{"formula": "Tl2RhF6", "sg": "P-3m1, no. 164", "xc": "r²SCAN shifted to the HSE06 gap", "computed onset above band gap [eV]": 0.07, "onset of direct absorption at 10 per μm [eV]": 2.91, "direct absorption at 589 nm [per μm]": 3.7, "efficiency of an ideal solar cell 0.5 μm thick by direct absorption [%]": 17.2}
{"formula": "Ac2PbAt2", "sg": "R-3m", "xc": "r²SCAN+rVV10 shifted to the HSE06 gap", "computed onset above band gap [eV]": 0.14, "onset of direct absorption at 10 per μm [eV]": 0.88, "direct absorption at 589 nm [per μm]": 22, "efficiency of an ideal solar cell 0.5 μm thick by direct absorption [%]": 21.3}